| Compound | Symmetry | Theory | Result |
|---|---|---|---|
| Ta3Zr3CN2 | P3m1 | PET-OMAD-S (machine-learned potential) | unit cell volume 130.8 Å³; number of atoms in the cell 9 |
| WO3 (tungsten(VI) oxide) | P-42_1m | PET-MAD-S 1.6 (machine-learned potential) | unit cell volume 222.7 Å³; number of atoms in the cell 16; volume per atom 13.92 Å³ |